When BaNdGaO$_{4}$ (I4mm, No. 107) is calculated with at 0 K, r2SCAN, the maximum clamped Pockels coefficient r^S is 6.39 pm/V, the maximum clamped n³r/ε (ε along the applied field) is 2.07 pm/V and the constant-strain EO figure of merit n³r in the most favorable direction is 62.7 pm/V.